DFT results

Formula  System  Functional  E_surf [J/m²]
C54 RuAl2 (111)  top layer Al, then Al and Ru  r²SCAN  2.22